DFT results

Formula  Symmetry  Theory  Optical absorption per unit volume of a small spherical particle in water between 400 and 700 nm [μm²/μm³]  Optical absorption per unit volume of a small spherical particle in water between 700 and 1350 nm [μm²/μm³]
BaCaMg2Au4  No. 166  r2SCAN  32  6.0
Li2Fe3PtO8  No. 166  r²SCAN+U  5.3  4.1
LaMg3In2  No. 71  r2SCAN  14  3.4
Cu13Al3  No. 38  r2SCAN  24  1.1